{"compound": "tetragonal LiY(BH4)4", "space_group": "P-42m, no. 111", "method": "r2SCAN+rVV10", "mean Bader basin volume V_Bader of Li [Å³]": 3.6, "mean Bader basin volume V_Bader of Y [Å³]": 13.8, "mean Bader basin volume V_Bader of B [Å³]": 4.0, "mean Bader basin volume V_Bader of H [Å³]": 10.9}
{"compound": "Pd3Se2", "space_group": "Cmcm", "method": "r2SCAN", "mean Bader basin volume V_Bader of Pd [Å³]": 16.2, "mean Bader basin volume V_Bader of Se [Å³]": 18.8}
{"compound": "Hf5C4N", "space_group": "Immm", "method": "r2SCAN", "mean Bader basin volume V_Bader of Hf [Å³]": 11.0, "mean Bader basin volume V_Bader of C [Å³]": 13.8, "mean Bader basin volume V_Bader of N [Å³]": 12.8}
{"compound": "orthorhombic vanadium germanide V6Ge5", "space_group": "Ibam, no. 72", "method": "r2SCAN", "mean Bader basin volume V_Bader of V [Å³]": 11.0, "mean Bader basin volume V_Bader of Ge [Å³]": 18.2}
{"compound": "orthorhombic aluminum tantalum oxide AlTaO4", "space_group": "Pnc2, no. 30", "method": "r2SCAN", "mean Bader basin volume V_Bader of Al [Å³]": 3.3, "mean Bader basin volume V_Bader of Ta [Å³]": 8.9, "mean Bader basin volume V_Bader of O [Å³]": 12.1}
{"compound": "cubic rubidium uranium tantalum oxide Rb2UTaO6", "space_group": "Fm-3m, no. 225", "method": "r2SCAN+U", "mean Bader basin volume V_Bader of Rb [Å³]": 20.4, "mean Bader basin volume V_Bader of U [Å³]": 15.2, "mean Bader basin volume V_Bader of Ta [Å³]": 9.2, "mean Bader basin volume V_Bader of O [Å³]": 13.6}
{"compound": "ScFe4P2", "space_group": "P42/mnm", "method": "r2SCAN", "mean Bader basin volume V_Bader of Sc [Å³]": 10.7, "mean Bader basin volume V_Bader of Fe [Å³]": 11.4, "mean Bader basin volume V_Bader of P [Å³]": 17.5}
{"compound": "orthorhombic YGa5 intermetallic", "space_group": "Cmmm, no. 65", "method": "r2SCAN", "mean Bader basin volume V_Bader of Y [Å³]": 15.7, "mean Bader basin volume V_Bader of Ga [Å³]": 19.4}
{"compound": "rhombohedral tantalum niobium vanadium telluride TaNb2VTe8", "space_group": "R3m, no. 160", "method": "r2SCAN+rVV10", "mean Bader basin volume V_Bader of Ta [Å³]": 16.1, "mean Bader basin volume V_Bader of Nb [Å³]": 15.9, "mean Bader basin volume V_Bader of V [Å³]": 11.8, "mean Bader basin volume V_Bader of Te [Å³]": 33.3}
{"compound": "Ti4NiZn3", "space_group": "P4/mmm", "method": "r2SCAN", "mean Bader basin volume V_Bader of Ti [Å³]": 11.6, "mean Bader basin volume V_Bader of Ni [Å³]": 17.2, "mean Bader basin volume V_Bader of Zn [Å³]": 18.7}
{"compound": "monoclinic Ac4Bi2N2S", "space_group": "C2/m, no. 12", "method": "r2SCAN+rVV10", "mean Bader basin volume V_Bader of Bi [Å³]": 49.9, "mean Bader basin volume V_Bader of Ac [Å³]": 27.1, "mean Bader basin volume V_Bader of N [Å³]": 18.7, "mean Bader basin volume V_Bader of S [Å³]": 27.5}
{"compound": "monoclinic strontium nickel phosphide Sr2NiP2", "space_group": "C2/m, no. 12", "method": "r2SCAN", "mean Bader basin volume V_Bader of Sr [Å³]": 19.1, "mean Bader basin volume V_Bader of Ni [Å³]": 17.1, "mean Bader basin volume V_Bader of P [Å³]": 28.2}
{"compound": "tetragonal Zr4MoRu3 intermetallic", "space_group": "P4/mmm, no. 123", "method": "r2SCAN", "mean Bader basin volume V_Bader of Zr [Å³]": 13.5, "mean Bader basin volume V_Bader of Mo [Å³]": 21.7, "mean Bader basin volume V_Bader of Ru [Å³]": 21.8}
{"compound": "CuZnGa4", "space_group": "I4/mcm", "method": "r2SCAN", "mean Bader basin volume V_Bader of Cu [Å³]": 13.7, "mean Bader basin volume V_Bader of Zn [Å³]": 14.4, "mean Bader basin volume V_Bader of Ga [Å³]": 16.9}
{"compound": "rhombohedral Al2VO(BO3)2", "space_group": "R32, no. 155", "method": "r2SCAN+U", "mean Bader basin volume V_Bader of Al [Å³]": 3.6, "mean Bader basin volume V_Bader of V [Å³]": 11.0, "mean Bader basin volume V_Bader of B [Å³]": 1.6, "mean Bader basin volume V_Bader of O [Å³]": 16.7}
{"compound": "LiPd2O4", "space_group": "Imma", "method": "r2SCAN", "mean Bader basin volume V_Bader of Li [Å³]": 3.5, "mean Bader basin volume V_Bader of Pd [Å³]": 11.8, "mean Bader basin volume V_Bader of O [Å³]": 13.2}
{"compound": "monoclinic FeNi intermetallic", "space_group": "C2/m, no. 12", "method": "r2SCAN", "mean Bader basin volume V_Bader of Fe [Å³]": 11.1, "mean Bader basin volume V_Bader of Ni [Å³]": 11.3}
{"compound": "tetragonal Sc2NiPt9 intermetallic", "space_group": "P4/mmm, no. 123", "method": "r2SCAN", "mean Bader basin volume V_Bader of Sc [Å³]": 9.0, "mean Bader basin volume V_Bader of Ni [Å³]": 10.2, "mean Bader basin volume V_Bader of Pt [Å³]": 17.3}
{"compound": "rhombohedral Sc4Rh2PtAu intermetallic", "space_group": "R-3m, no. 166", "method": "r2SCAN", "mean Bader basin volume V_Bader of Sc [Å³]": 10.3, "mean Bader basin volume V_Bader of Rh [Å³]": 23.7, "mean Bader basin volume V_Bader of Pt [Å³]": 26.1, "mean Bader basin volume V_Bader of Au [Å³]": 25.8}
{"compound": "rhombohedral CsRb(BH4)2", "space_group": "R-3m, no. 166", "method": "r2SCAN", "mean Bader basin volume V_Bader of Cs [Å³]": 38.4, "mean Bader basin volume V_Bader of Rb [Å³]": 28.8, "mean Bader basin volume V_Bader of B [Å³]": 4.2, "mean Bader basin volume V_Bader of H [Å³]": 12.2}
{"compound": "monoclinic lanthanum magnesium germanide La2MgGe6", "space_group": "C2/m, no. 12", "method": "r2SCAN", "mean Bader basin volume V_Bader of La [Å³]": 23.2, "mean Bader basin volume V_Bader of Mg [Å³]": 6.4, "mean Bader basin volume V_Bader of Ge [Å³]": 25.2}
{"compound": "orthorhombic samarium indium sulfide Sm3InS6", "space_group": "Pnnm, no. 58", "method": "r2SCAN", "mean Bader basin volume V_Bader of Sm [Å³]": 17.4, "mean Bader basin volume V_Bader of In [Å³]": 14.9, "mean Bader basin volume V_Bader of S [Å³]": 26.1}
{"compound": "orthorhombic francium gadolinium fluoride FrGd2F7", "space_group": "Cmmm, no. 65", "method": "r2SCAN", "mean Bader basin volume V_Bader of Fr [Å³]": 40.1, "mean Bader basin volume V_Bader of Gd [Å³]": 14.2, "mean Bader basin volume V_Bader of F [Å³]": 16.7}
{"compound": "monoclinic CaLa3Ru intermetallic", "space_group": "Cm, no. 8", "method": "r2SCAN", "mean Bader basin volume V_Bader of Ca [Å³]": 25.3, "mean Bader basin volume V_Bader of La [Å³]": 40.6, "mean Bader basin volume V_Bader of Ru [Å³]": 34.8}
{"compound": "Fr2AgF8", "space_group": "I4/mmm", "method": "r2SCAN", "mean Bader basin volume V_Bader of Fr [Å³]": 40.9, "mean Bader basin volume V_Bader of Ag [Å³]": 10.7, "mean Bader basin volume V_Bader of F [Å³]": 15.0}
{"compound": "Ba3LaRhO6", "space_group": "R-3c", "method": "r2SCAN", "mean Bader basin volume V_Bader of Ba [Å³]": 23.2, "mean Bader basin volume V_Bader of La [Å³]": 19.1, "mean Bader basin volume V_Bader of Rh [Å³]": 12.0, "mean Bader basin volume V_Bader of O [Å³]": 14.0}
{"compound": "C12H12Br6N6Re", "space_group": "P-1", "method": "r2SCAN+rVV10", "mean Bader basin volume V_Bader of Re [Å³]": 15.1, "mean Bader basin volume V_Bader of C [Å³]": 10.3, "mean Bader basin volume V_Bader of N [Å³]": 11.9, "mean Bader basin volume V_Bader of H [Å³]": 5.2, "mean Bader basin volume V_Bader of Br [Å³]": 36.4}
{"compound": "monoclinic thallium lanthanum terbium sulfide Tl3La2TbS6", "space_group": "C2/m, no. 12", "method": "r2SCAN+rVV10", "mean Bader basin volume V_Bader of Tl [Å³]": 30.8, "mean Bader basin volume V_Bader of La [Å³]": 21.2, "mean Bader basin volume V_Bader of Tb [Å³]": 16.4, "mean Bader basin volume V_Bader of S [Å³]": 30.5}
{"compound": "orthorhombic Co2Al intermetallic", "space_group": "Cmcm, no. 63", "method": "r2SCAN", "mean Bader basin volume V_Bader of Co [Å³]": 14.5, "mean Bader basin volume V_Bader of Al [Å³]": 5.5}
{"compound": "tetragonal CuIn3As2Se2", "space_group": "P-4m2, no. 115", "method": "r2SCAN+rVV10", "mean Bader basin volume V_Bader of Cu [Å³]": 15.8, "mean Bader basin volume V_Bader of In [Å³]": 22.5, "mean Bader basin volume V_Bader of As [Å³]": 32.2, "mean Bader basin volume V_Bader of Se [Å³]": 30.7}
{"compound": "ZrRh6Ga5", "space_group": "Cmmm", "method": "r2SCAN", "mean Bader basin volume V_Bader of Zr [Å³]": 11.8, "mean Bader basin volume V_Bader of Rh [Å³]": 16.9, "mean Bader basin volume V_Bader of Ga [Å³]": 11.5}
{"compound": "tetragonal Y2RuRh intermetallic", "space_group": "P4/mmm, no. 123", "method": "r2SCAN", "mean Bader basin volume V_Bader of Y [Å³]": 14.4, "mean Bader basin volume V_Bader of Ru [Å³]": 25.1, "mean Bader basin volume V_Bader of Rh [Å³]": 24.8}